Calculated properties

formula & symmetry & functional & volume-normalized absorption cross-section of a small spherical particle in water, averaged over λ = 700–1350 nm [μm² per μm³] & volume-normalized absorption cross-section of a small spherical particle in water, averaged over λ = 400–700 nm [μm² per μm³] \\
\hline
CoSbTe & Pmn2$_1$, orthorhombic & DFT (r2SCAN) & 1.7 & 7.8 \\